First-principles data

Crystal, Symmetry, System, Functional, Result
K7Ta(SO4)6, R-3, -, r2SCAN, largest phonon frequency in the Brillouin zone 1267 cm-1; highest LO phonon frequency at Γ 1267 cm-1
Re3V2Ti, "P4/mmm, tetragonal", -, r2SCAN, volume 14.2 Å³/atom
Nb6Mg3O11, "P-3m1, trigonal", "Mg 2p core level, reference: magnesium, in space group 194", r2SCAN, binding energy with respect to the top of the valence band 50.37 eV; binding energy shift ΔE_B 0.87 eV; core-level shift in the initial-state approximation -0.93 eV; relaxation contribution to the binding energy shift 1.80 eV
AlAg6MgBa2, "R-3m, rhombohedral", -, r2SCAN, "optical dielectric constant (real part, 633 nm) -13; imaginary relative permittivity (2nk) at 633 nm 11"